Computed values

Formula & Space group & Method & Result \\
\hline
lanthanum rhodium oxide (LaRh2O6) & P-31m, no. 162 & r²SCAN & electron mass (in the ab plane) 8.4 m_e \\
K3YPu2Te6 & C2/m & r²SCAN+rVV10 & electron mass (along a) 9.2 m_e; electron mass (along b) 18 m_e \\